DFT results

Calculations on InCuGaF₆ [P312] with SCAN (remark: doubtful: a missing or small moment may come from starting with too little spin, or none) yield a density of states within about 0.2 eV of the Fermi energy of 0.393 states/eV per atom.
With DFT-LDA, we obtain for LaPtSi [I41md] (-1.5% biaxial strain in the (001) plane, other dimensions held) a density of states within about 0.2 eV of the Fermi energy of 0.639 states/eV per atom, an energy difference ΔE with respect to the unstrained lattice of 8.098 meV/atom and a mean in-plane stress (negative in compression) of -4.130 GPa.
Calculations on Ag₂LaSi₂ [P4/mmm] with WC yield a density of states within about 0.2 eV of the Fermi energy of 0.404 states/eV per atom.
Calculations on Pd₄AgAl₅ [P4/mmm] with GGA-PBEsol yield a density of states within about 0.2 eV of the Fermi energy of 0.291 states/eV per atom.
With HSE12s, we obtain for Co₂CuIn₄ [C2/m] (in the unit cell of Co₂CuAl₄) a density of states within about 0.2 eV of the Fermi energy of 0.198 states/eV per atom, a spin polarisation near the Fermi level of -9.13 % and a maximum site-projected spin moment of 1.690 Bohr magnetons.
With r²SCAN, we obtain for a TaPt₂Si₃(0 1 0) slab [Pmc2₁] (t_film = 9.3 Å) a density of states within about 0.2 eV of the Fermi energy of 0.361 states/eV per atom.
Calculations on Y2Sc2Se3S [Pm] (-3% biaxial strain in the (001) plane, other dimensions held) with DFT-LDA yield a density of states within about 0.2 eV of the Fermi energy of 0.272 states/eV per atom, an energy difference ΔE with respect to the unstrained lattice of 26.64 meV/atom and a mean in-plane stress (negative in compression) of -7.505 GPa.
Calculations on Cr₃Co₄Zn [R3̄m] with r²SCAN yield a density of states within about 0.2 eV of the Fermi energy of 0.781 states/eV per atom, a spin polarisation near the Fermi level of 71.05 % and a maximum site-projected spin moment of 1.410 Bohr magnetons.